DFT results

With r²SCAN, we obtain for monoclinic TaCu3TeSe2S [No. 8] an elastic stiffness C46 of 2.2 GPa. Calculations on monoclinic Pd8TaMg2 [No. 12] with r²SCAN yield a distance between the nearest magnesium and palladium atoms of 2.67 Å, a distance between the nearest tantalum and palladium atoms of 2.71 Å and a smallest palladium–palladium separation d_min of 2.73 Å. With r²SCAN, we obtain for orthorhombic AgRhZr4 [No. 65] an interband part of Im ε(ω) at a photon energy of 0.5 eV of 67, an interband part of Im ε(ω) at a photon energy of 0.75 eV of 58, an interband part of Im ε(ω) at a photon energy of 1 eV of 47, an interband part of Im ε(ω) at a photon energy of 1.25 eV of 37, an interband part of Im ε(ω) at a photon energy of 1.5 eV of 34 and an interband part of Im ε(ω) at a photon energy of 2 eV of 28. With MACE-MPA-0 (machine-learned potential), we obtain for tetragonal Au4Mn [No. 87] a V/N of 18 Å³/atom. With HSE06, we obtain for substitutional Sn paired with substitutional P in cubic diamond (carbon) (remark: P_C–Sn_C(-1) may not be converged; shallow levels aren't counted) a lowest stable charge state of -1 e. Calculations on trigonal NbHfCAs [No. 164] with r²SCAN yield a number of 5d electrons per hafnium atom in filled states of 3.0, a number of 4d electrons per niobium atom in filled states of 4.1, an occupied Nb 4d band centre relative to EF of -3.64 eV, a number of 2p electrons per carbon atom in filled states of 3.3, an occupied C 2p band centre relative to EF of -4.17 eV and a number of 4s electrons per arsenic atom in filled states of 1.5. Calculations on tetragonal PbKRbBr4 [No. 107] with r²SCAN+rVV10 yield an ab-plane hole mass of 0.21 mₑ. Calculations on Ni2GeO4 [Fd-3m] with r²SCAN+U yield a one-dimensional r.m.s. amplitude of vibration of nickel atoms at 298 K of 0.062 Å, a one-dimensional r.m.s. amplitude of vibration of germanium atoms at 298 K of 0.055 Å and a one-dimensional r.m.s. amplitude of vibration of oxygen atoms at 298 K of 0.068 Å. Calculations on tetragonal MnGe2Te2F2 [No. 115] with r²SCAN shifted to the HSE06 gap yield a refractive index extrapolated to infinite wavelength of 3.27, a high-frequency relative permittivity of 10.7, a real refractive index (589 nm) of 4.46, an optical anisotropy Δn in the long-wavelength limit of 0.445, a birefringence Δn at 589 nm of 0.988 and a direct absorption onset at α = 1 μm⁻¹ of 2.00 eV. Calculations on half-Heusler NiHoSb with r²SCAN (remark: 4f levels left out) yield an E_hull of 0.0 meV/atom, a density ρ of 9.23 g/cm³ and a formation energy E_f calculated with spin–orbit coupling (SOC) of -1.015 eV per atom. Calculations on trigonal B4NP2As [No. 156] (at 5 GPa) with GFN1-xTB (tight binding) yield a calculated band gap of 0.0 eV. Calculations on cubic Rh4Mn3Hf [No. 229] with r²SCAN yield a shear modulus G of 86.6 GPa, an elastic modulus of 225 GPa, a Poisson's ratio of 0.30, a density ρ of 10.6 g/cm³, a bulk modulus of elasticity of 185 GPa and a universal anisotropy index (5G_V/GR + KV/KR − 6) of 0.13.